Simulation summary

r2SCAN+rVV10 with HSE06 band edges gives Fm-3m Xe(100) on Ia-3 Sc2O3(100) a valence band offset ΔEv (positive if lower in Sc2O3) of -0.52 eV and a conduction band offset ΔEc (positive if lower in Sc2O3) of 0.76 eV.

GGA-PBEsol predicts that orthorhombic Sr2Pt2In intermetallic (space group Immm, No. 71) has an electron-phonon coupling strength λ of 0.345 and a conduction-electron mean free path at room temperature of 8.215 nm.

r²SCAN predicts that a (11-20)-oriented surface of hexagonal zirconium copper antimonide (Zr5CuSb3) (space group P6_3/mcm, No. 193) has an E_vac − EF of 4.01 eV.

r2SCAN with spin–orbit coupling gives conduction-band electrons in monoclinic Ba3Cu2Rb2S10Sb2 (space group C2/m, No. 12) a thermoelectric power at 600 K and a carrier density of 1e+18 cm⁻³ of -684 μV/K, a thermoelectric power at 600 K and a carrier density of 1e+19 cm⁻³ of -486 μV/K, a thermoelectric power at 600 K and a carrier density of 1e+20 cm⁻³ of -289 μV/K and a thermoelectric power at 600 K and a carrier density of 1e+21 cm⁻³ of -99 μV/K.

PET-OMAD-S (machine-learned potential) predicts that a neutral missing Nb atom (V_{Nb}) (site 1 of 2) in trigonal ordered TiTa0.5Nb0.5C (space group P3m1, No. 156) (48-atom cell, from the pure elements) has a ΔEf of 4.89 eV.

r²SCAN gives a (1 0 0)-oriented surface of monoclinic strontium gallium oxide (SrGa2O4) (space group P2_1, No. 4) a γ_surf of 1.11 J/m2.

RPBE predicts that a (0 1 0)-oriented surface of orthorhombic palladium telluride (PdTe4) (space group Pmna, No. 53) has an Ead of O using RPBE of 1.895 eV and a ΔE(*O) − ΔE(*OOH) (GGA-RPBE) of -2.46 eV.

r2SCAN with spin–orbit coupling predicts that D019 AlNi3 has a μ_orb of Ni (spins ∥ [120]) of 0.020 μ_B and a mL(Ni) with spins along the a direction of 0.020 μ_B.

r2SCAN+rVV10 predicts that monoclinic rubidium protactinium uranium selenide (Rb2PaUSe4) (space group P2/m, No. 10) has an electronic density of states N(EF) with SO coupling of 0.42 per eV per atom.

r²SCAN predicts that monoclinic MnFeCo2Ga4 intermetallic (space group C2/m, No. 12) has an EFG tensor eigenvalue Vzz for Co of 7.45 ×10²¹ V/m², an asymmetry parameter η of the Co EFG tensor of 0.04, a magnitude of the Co quadrupole coupling constant of 75.6 MHz and a highest zero-field quadrupole resonance frequency of the Co nuclei of 16.2 MHz.

r²SCAN predicts that cubic ZrVFe4 intermetallic (space group F-43m, No. 216) has a formation energy from the elements of -0.08 eV per atom.

r²SCAN gives orthorhombic MgZr31Ga16 intermetallic (space group Fmm2, No. 42) a cell volume per atom of 20.4 A^3/atom.